Computed values

| compound | symmetry | theory | result |
|---|---|---|---|
| K2MgSi3O8 | P1, No. 1 | DFT (r2SCAN) | unit cell volume (14 atoms) 203.4 Å³ |
| Pt11HfS24 | R-3, No. 148 | rev-vdW-DF2 | conventional cell volume (hexagonal axes) 2055 Å³; number of formula units Z 3; volume per atom 19.03 Å³ |
| NaCrSe2 | R-3m | DFT-PBE | volume of the unit cell (hexagonal axes, Z = 3) 253.1 Å³ |
| VN | P63/mmc, No. 194 | GFN1-xTB (tight binding) | unit cell volume (4 atoms) 31.14 Å³; volume per atom 7.784 Å³ |
| HgSiSe | P3m1, No. 156 | WC | unit cell volume 63.85 Å³; number of atoms in the cell 3 |
| GaAlN2 | R3m, No. 160 | PET-OMat-S (machine-learned potential) | volume of the conventional unit cell (hexagonal axes) 134.3 Å³; number of atoms in the cell 12 |
| GePb3 | I-42d, No. 122 | DFT (r2SCAN) | conventional cell volume (Z = 4) 586.8 Å³ |
| Mg3BN3 | P63/mmc, No. 194 | r2SCAN+rVV10 | unit cell volume (Z = 2) 172.2 Å³; volume per atom 12.30 Å³ |
| HfMoSi | Ima2, No. 46 | PET-OMAD-S (machine-learned potential) | volume of the conventional unit cell 192.8 Å³; number of atoms in the cell 12 |
| LiCuVO4 | Imma, No. 74 | r2SCAN+U | unit cell volume (Z = 4) 283.6 Å³ |
| Sr2CuRuO6 | Cm, No. 8 | DFT (r2SCAN) | unit cell volume (Z = 2) 238.0 Å³ |
| La3PS3 | R3c | DFT (r2SCAN) | unit-cell volume (hexagonal axes) 1027 Å³; number of atoms in the cell 42; volume per atom 24.46 Å³ |
| Zn3InBi3 | P3m1, No. 156 | r2SCAN+rVV10 | volume of the unit cell (Z = 1) 209.0 Å³; volume per atom 29.85 Å³ |
| BaZrTe3 | Pnma, No. 62 | DFT (r2SCAN) | cell volume V (20 atoms) 687.4 Å³; volume per atom 34.37 Å³ |
| LaAgCdP2 | P3m1, No. 156 | BEEF-vdW | unit cell volume 115.4 Å³; number of formula units Z 1 |
| LaPd | P21/m, No. 11 | MACE-MPA-0 (machine-learned potential) | volume of the unit cell (Z = 2) 104.0 Å³ |